First-principles data

HSE06+D3 predicts that AgCuHgSiSe₄ [I4̄] has a cell volume of 370.4 Å³ and a number of atoms in the cell of 16.
r²SCAN gives LaY₂ScIn₄ [R3̄m] a cell volume (hexagonal axes) of 640.6 Å³ and a number of atoms in the cell of 24.
HSE06+D3 predicts that Kr [P6₃/mmc] has a cell volume of 111.2 Å³, a number of atoms in the cell of 2 and a volume per atom of 55.61 Å³.
HSE06 gives zircon-type LuVO₄ [I4₁/amd] a cell volume of 307.4 Å³ and a number of atoms in the cell of 24.
LDA predicts that antiperovskite ZnCo₃C has a cell volume of 48.48 Å³, a number of atoms in the cell of 5 and a volume per atom of 9.695 Å³.
MACE-MPA-0 (machine-learned potential) predicts that Ca₂MgSbBi [Cmc2₁] has a cell volume (20 atoms) of 615.6 Å³.
r²SCAN predicts that HfNbGaC [P3m1] has a cell volume of 182.8 Å³, a number of formula units Z of 3 and a volume per atom of 15.23 Å³.
r²SCAN+rVV10 predicts that Rb₂RhBr₂Cl₄ [I4/mmm] has a cell volume (Z = 2) of 488.3 Å³.
SevenNet-0 (machine-learned potential) gives Eu2SnSeTe2 [Imm2] a cell volume of 400.0 Å³, a number of atoms in the cell of 12 and a volume per atom of 33.33 Å³.
r²SCAN gives Rb₂AuCuSe₂ [C2/m] a cell volume (Z = 2) of 412.1 Å³.
r²SCAN gives CaBiSe3 [C2/m] a cell volume (20 atoms) of 627.3 Å³ and a volume per atom of 31.36 Å³.
r²SCAN+SOC gives In3PSb2 [P3m1] a cell volume of 191.5 Å³, a number of atoms in the cell of 6 and a volume per atom of 31.92 Å³.